Within r²SCAN, orthorhombic Ba1 Nd2 Ni1 O5 (space group Immm) is found to have a MFA critical temperature neglecting the 4f magnetic moments of 253 K, a paramagnetic Curie temperature θp with 4f moments omitted of -238 K, a bandwidth of the spin-wave dispersion of 71 meV and a maximum magnon velocity v_max of 41 km/s.